La2Ag2O2TeSe [P4mm], V_{O}; r²SCAN with HSE06 band edges (remark: further charges may be stable); zero phonon line (electron capture at charge +2): 1.19 eV; relaxation energy (electron capture at charge +2): 0.52 eV; mean phonon energy (electron capture at charge +2): 28 meV; lower bound on the Huang Rhys factor (electron capture at charge +2): 18.4; classical barrier to nonradiative capture (electron capture at charge +2): 0.22 eV; emission peak if radiative (electron capture at charge +2): 0.68 eV
HfZr3O8 [P1], Hf_{i}; r²SCAN with HSE06 band edges (remark: further charges may be stable); zero phonon line (hole capture at charge +2): 3.59 eV; emission peak if radiative (hole capture at charge +2): 2.90 eV; emission width at 300 K (hole capture at charge +2): 0.60 eV
Bi2TeO6 [P2_1/c], C_{O}, site 4e at 0.31 0.15 0.01; r²SCAN with HSE06 band edges; zero phonon line (hole capture at charge +3): 2.65 eV; relaxation energy (hole capture at charge +3): 1.76 eV; mean phonon energy (hole capture at charge +3): 50 meV; emission peak if radiative (hole capture at charge +3): 0.89 eV; emission width at 300 K (hole capture at charge +3): 0.81 eV
BaZnSnS4 [Fdd2], N on S's site, site 16b at 0.03 0.38 0.63; r²SCAN+rVV10 with HSE06 band edges; zero phonon line (electron capture at charge 0): 2.26 eV; relaxation energy (electron capture at charge 0): 0.64 eV; mean phonon energy (electron capture at charge 0): 27 meV; lower bound on the Huang Rhys factor (electron capture at charge 0): 23.6; emission peak if radiative (electron capture at charge 0): 1.63 eV
2H-CuInO2 [P63/mmc], C on O's site; r²SCAN with HSE06 band edges; zero phonon line (hole capture at charge -1): 1.28 eV; relaxation energy (hole capture at charge -1): 0.29 eV; mean phonon energy (hole capture at charge -1): 39 meV; lower bound on the Huang Rhys factor (hole capture at charge -1): 7.3; classical barrier to nonradiative capture (hole capture at charge -1): 0.87 eV; emission peak if radiative (hole capture at charge -1): 1.00 eV
Ca2SnO4 [Pbam], O vacancy, site 4g at 0.23 0.05 0; HSE06 (remark: further charges may be stable); zero phonon line (hole capture at charge +1): 2.98 eV; relaxation energy (hole capture at charge +1): 1.14 eV; mean phonon energy (hole capture at charge +1): 49 meV; lower bound on the Huang Rhys factor (hole capture at charge +1): 23.4; classical barrier to nonradiative capture (hole capture at charge +1): 0.75 eV; emission peak if radiative (hole capture at charge +1): 1.85 eV
AgCuAl2S4 [I-42m], Cu_{Al}; r²SCAN with HSE06 band edges; zero phonon line (hole capture at charge -2): 1.59 eV; relaxation energy (hole capture at charge -2): 0.10 eV; emission peak if radiative (hole capture at charge -2): 1.49 eV; emission width at 300 K (hole capture at charge -2): 0.17 eV
CaSnF6 [Fm-3m], F_{i}; r²SCAN with HSE06 band edges; zero phonon line (electron capture at charge 0): 5.13 eV; relaxation energy (electron capture at charge 0): 2.71 eV; mean phonon energy (electron capture at charge 0): 53 meV; lower bound on the Huang Rhys factor (electron capture at charge 0): 50.7; classical barrier to nonradiative capture (electron capture at charge 0): 0.54 eV; emission peak if radiative (electron capture at charge 0): 2.42 eV
CdZnTe2 [Cm], interstitial Te; r²SCAN+rVV10 with HSE06 band edges; zero phonon line (electron capture at charge +1): 1.49 eV; relaxation energy (electron capture at charge +1): 0.15 eV; mean phonon energy (electron capture at charge +1): 14 meV; lower bound on the Huang Rhys factor (electron capture at charge +1): 10.5; classical barrier to nonradiative capture (electron capture at charge +1): 2.96 eV; emission peak if radiative (electron capture at charge +1): 1.34 eV
Cu2InAlTe4 [I-4], Si_{Al}; r²SCAN+rVV10 with HSE06 band edges; zero phonon line (hole capture at charge 0): 1.15 eV; relaxation energy (hole capture at charge 0): 0.20 eV; mean phonon energy (hole capture at charge 0): 15 meV; lower bound on the Huang Rhys factor (hole capture at charge 0): 13.1; classical barrier to nonradiative capture (hole capture at charge 0): 1.11 eV; emission peak if radiative (hole capture at charge 0): 0.95 eV
MgZn2Se3 [Cc], Fe on Mg's site; r²SCAN with HSE06 band edges; zero phonon line (electron capture at charge +1): 1.83 eV; relaxation energy (electron capture at charge +1): 0.26 eV; mean phonon energy (electron capture at charge +1): 24 meV; lower bound on the Huang Rhys factor (electron capture at charge +1): 10.6; classical barrier to nonradiative capture (electron capture at charge +1): 2.41 eV; emission peak if radiative (electron capture at charge +1): 1.57 eV
Ca3BN3 [P4/mmm], Fe on Ca's site, site 1a at 0 0 0; r²SCAN with HSE06 band edges; zero phonon line (hole capture at charge 0): 0.80 eV; classical barrier to nonradiative capture (hole capture at charge 0): 0.00 eV
magnesium metaphosphate [C2/c], Mg_{i}; r²SCAN with HSE06 band edges (remark: further charges may be stable); zero phonon line (hole capture at charge 0): 3.91 eV; relaxation energy (hole capture at charge 0): 1.62 eV; mean phonon energy (hole capture at charge 0): 73 meV; lower bound on the Huang Rhys factor (hole capture at charge 0): 22.3; classical barrier to nonradiative capture (hole capture at charge 0): 0.81 eV; emission peak if radiative (hole capture at charge 0): 2.29 eV
Sr2CuO2Br [R-3m], N_{O}; r²SCAN with HSE06 band edges; zero phonon line (hole capture at charge -1): 2.38 eV; relaxation energy (hole capture at charge -1): 0.51 eV; mean phonon energy (hole capture at charge -1): 46 meV; lower bound on the Huang Rhys factor (hole capture at charge -1): 11.1; classical barrier to nonradiative capture (hole capture at charge -1): 1.74 eV; emission peak if radiative (hole capture at charge -1): 1.88 eV
Bi2Se2S [R3m], Se on S's site; r²SCAN+rVV10 with HSE06 band edges (remark: further charges may be stable; Its formation energy is below zero at every Fermi level, so either the crystal takes up this defect in bulk, or a competing phase that would limit it isn't listed); zero phonon line (electron capture at charge +4): 0.58 eV; relaxation energy (electron capture at charge +4): 0.46 eV; mean phonon energy (electron capture at charge +4): 18 meV; lower bound on the Huang Rhys factor (electron capture at charge +4): 25.0; classical barrier to nonradiative capture (electron capture at charge +4): 0.01 eV
Ba2PtZrO6 [Fm-3m], La_{Ba}; r²SCAN with HSE06 band edges (remark: further charges may be stable); zero phonon line (hole capture at charge 0): 2.70 eV; relaxation energy (hole capture at charge 0): 0.96 eV; mean phonon energy (hole capture at charge 0): 77 meV; lower bound on the Huang Rhys factor (hole capture at charge 0): 12.5; classical barrier to nonradiative capture (hole capture at charge 0): 0.79 eV; emission peak if radiative (hole capture at charge 0): 1.74 eV
YAl3N4 [Cm], interstitial N; r²SCAN with HSE06 band edges; zero phonon line (hole capture at charge -1): 2.03 eV; relaxation energy (hole capture at charge -1): 0.78 eV; mean phonon energy (hole capture at charge -1): 70 meV; lower bound on the Huang Rhys factor (hole capture at charge -1): 11.1; classical barrier to nonradiative capture (hole capture at charge -1): 0.50 eV; emission peak if radiative (hole capture at charge -1): 1.25 eV
wolframite-type indium niobate, In_{Nb}; HSE06; zero phonon line (electron capture at charge -1): 3.47 eV; relaxation energy (electron capture at charge -1): 1.21 eV; mean phonon energy (electron capture at charge -1): 49 meV; lower bound on the Huang Rhys factor (electron capture at charge -1): 24.9; classical barrier to nonradiative capture (electron capture at charge -1): 1.06 eV; emission peak if radiative (electron capture at charge -1): 2.27 eV
alpha-GeSe [Pnma], Ga on Ge's site; DD-RSH-CAM; zero phonon line (electron capture at charge 0): 0.86 eV; relaxation energy (electron capture at charge 0): 0.36 eV; mean phonon energy (electron capture at charge 0): 20 meV; lower bound on the Huang Rhys factor (electron capture at charge 0): 17.7; classical barrier to nonradiative capture (electron capture at charge 0): 0.18 eV; emission peak if radiative (electron capture at charge 0): 0.50 eV
Ba2SiSe4 [P2_1/m], K_{Ba}, site 2e at 0.3 0.25 0.58; r²SCAN+rVV10 with HSE06 band edges (remark: further charges may be stable); zero phonon line (electron capture at charge 0): 2.57 eV
pyrite-type SiN2, H_{i}; r²SCAN with HSE06 band edges; zero phonon line (electron capture at charge +1): 3.98 eV; relaxation energy (electron capture at charge +1): 3.41 eV
tin(II) oxysulfate [P-42_1c], In_{Sn}, site 8e at 0.02 0.29 0.76; r²SCAN with HSE06 band edges; zero phonon line (electron capture at charge 0): 2.89 eV; relaxation energy (electron capture at charge 0): 1.57 eV; mean phonon energy (electron capture at charge 0): 50 meV; classical barrier to nonradiative capture (electron capture at charge 0): 0.28 eV; emission peak if radiative (electron capture at charge 0): 1.33 eV; emission width at 300 K (electron capture at charge 0): 0.76 eV
CaB5O8(OH)·H2O [P2_1/c], Be_{B}, site 4e at 0.09 0.15 0.55; r²SCAN+rVV10 with HSE06 band edges (remark: further charges may be stable); zero phonon line (electron capture at charge 0): 6.02 eV; relaxation energy (electron capture at charge 0): 1.88 eV; mean phonon energy (electron capture at charge 0): 105 meV; classical barrier to nonradiative capture (electron capture at charge 0): 2.28 eV; emission peak if radiative (electron capture at charge 0): 4.14 eV; emission width at 300 K (electron capture at charge 0): 1.07 eV
alumotantite (aluminum tantalate), Al_{i}; r²SCAN with HSE06 band edges (remark: further charges may be stable); zero phonon line (hole capture at charge +2): 4.19 eV; relaxation energy (hole capture at charge +2): 0.95 eV; mean phonon energy (hole capture at charge +2): 88 meV; lower bound on the Huang Rhys factor (hole capture at charge +2): 10.8; classical barrier to nonradiative capture (hole capture at charge +2): 2.78 eV; emission peak if radiative (hole capture at charge +2): 3.25 eV